Simulation summary

We ran r2SCAN+rVV10 on ordered Cs1.5K0.5AuSb (Pm) and found that its energy above the ground-state hull is 10 meV/atom, its E_coh per atom is 2.66 eV/atom, its ρ is 5.72 g/cm^3 and its formation energy with SOC is -0.598 eV/atom. When K3Mg2CdH9 (P-3m1) is calculated with DFT (r2SCAN), the energy above the ground-state hull is 28 meV/atom, the E_coh per atom is 2.14 eV/atom and the ρ is 2.43 g/cm^3. When VP3O9 (P212121) is calculated with r2SCAN+U, the energy above the ground-state hull is 22 meV/atom and the ρ is 2.98 g/cm^3. When RbLiVCl6 (P312) is calculated with r2SCAN+U+rVV10, the energy above the ground-state hull is 54 meV/atom and the ρ is 2.40 g/cm^3. We ran DFT (r2SCAN) on MgGe2O5 (C2/c) and found that its energy above the ground-state hull is 90 meV/atom, its E_coh per atom is 5.02 eV/atom and its ρ is 4.90 g/cm^3. When TlBa2LaSe4 (P2/m) is calculated with r2SCAN+rVV10, the energy above the ground-state hull is 56 meV/atom, the E_coh per atom is 4.70 eV/atom, the ρ is 5.80 g/cm^3 and the formation energy with SOC is -1.949 eV/atom. We ran r2SCAN+U+rVV10 on KCoMnCl6 (P1) and found that its energy above the ground-state hull is 42 meV/atom and its ρ is 2.62 g/cm^3. We ran DFT (r2SCAN) on Bi25VO40 (C2) and found that its energy above the ground-state hull is 3 meV/atom, its E_coh per atom is 4.02 eV/atom, its ρ is 9.00 g/cm^3 and its formation energy with SOC is -1.202 eV/atom.